Calculated properties

PET-OMat-S (machine-learned potential) predicts that LaBi2RuO6 (lanthanum bismuth ruthenium oxide) in R3, rhombohedral has a volume of the unit cell (hexagonal axes, Z = 3) of 461.3 Å³.

r2SCAN gives antiperovskite AlCLu3 a volume of the unit cell of 105.7 Å³ and a number of formula units Z of 1.

PBEsol gives CN4Nb3Ta2 in P-6m2, hexagonal a volume of the unit cell (10 atoms) of 107.6 Å³ and a volume per atom of 10.76 Å³.

r2SCAN predicts that the Mn-Ir-Pd-Cu compound Mn2IrPd2Cu in P4/mmm, tetragonal has a volume of the unit cell of 166.8 Å³, a number of formula units Z of 2 and a volume per atom of 13.90 Å³.

r2SCAN predicts that GeNb2O7 in C2, monoclinic has a volume of the unit cell of 252.2 Å³, a number of atoms in the cell of 20 and a volume per atom of 12.61 Å³.

r2SCAN gives the La-Cu-Zn compound LaCuZn in Pnma, orthorhombic a volume of the unit cell (Z = 4) of 250.0 Å³.

r2SCAN gives BaC2 (barium carbide) in C2/c, monoclinic a volume of the unit cell (Z = 4) of 280.7 Å³.

r2SCAN gives PPt2Ra2Si in P21, monoclinic a volume of the unit cell of 321.8 Å³ and a number of atoms in the cell of 12.

PET-OMat-S (machine-learned potential) predicts that AgCl (silver chloride) in Pm-3m, cubic has a volume of the unit cell of 40.26 Å³ and a number of atoms in the cell of 2.

r2SCAN+U gives huntite-type B4Fe3LaO12 a volume of the unit cell (hexagonal axes) of 618.6 Å³ and a number of formula units Z of 3.

r2SCAN gives Ti6NSe2 in C2/m a volume of the unit cell of 262.8 Å³, a number of formula units Z of 2 and a volume per atom of 14.60 Å³.

r2SCAN gives K3NbO2SSe in Cm, monoclinic a volume of the unit cell of 451.7 Å³ and a number of atoms in the cell of 16.

r2SCAN predicts that Sm2CoGe2 in C2/m has a volume of the unit cell of 419.0 Å³ and a number of formula units Z of 4.

r2SCAN+rVV10 predicts that MgSSnTe in R3m, rhombohedral has a volume of the unit cell (hexagonal axes) of 305.5 Å³ and a number of atoms in the cell of 12.

r2SCAN+U predicts that Tl4VF7 (thallium vanadium fluoride) in C2/m, monoclinic has a volume of the unit cell of 465.8 Å³ and a number of formula units Z of 2.

PBEsol predicts that Fr2Rb6Te3Se in Fmm2 has a volume of the unit cell (48 atoms) of 2415 Å³.

r2SCAN+U gives CuMgFeO3 (copper magnesium iron oxide) in Cm, monoclinic a volume of the unit cell of 388.4 Å³, a number of formula units Z of 6 and a volume per atom of 10.79 Å³.

SevenNet-l3i5 (machine-learned potential) gives LaYO3 (lanthanum yttrium oxide) in P3m1, trigonal a volume of the unit cell of 76.53 Å³ and a number of atoms in the cell of 5.

r2SCAN+D3(BJ) gives PtV2Te6 in C2/m a volume of the unit cell (18 atoms) of 445.3 Å³ and a volume per atom of 24.74 Å³.

SevenNet-0 (machine-learned potential) predicts that SnTiO3 (tin titanium oxide) in I4/m, tetragonal has a volume of the unit cell (40 atoms) of 600.4 Å³.

LDA gives Cu2In2SSe3 in C2, monoclinic a volume of the unit cell (16 atoms) of 361.0 Å³.

r2SCAN gives CoNiB in Fdd2 a volume of the unit cell of 441.6 Å³ and a number of atoms in the cell of 48.

PBEsol gives fergusonite NbO4Y in C2/c, monoclinic a volume of the unit cell of 290.0 Å³, a number of formula units Z of 4 and a volume per atom of 12.08 Å³.

PBEsol gives MoPtB2 (molybdenum platinum boride) in Pnma, orthorhombic a volume of the unit cell of 170.4 Å³ and a number of formula units Z of 4.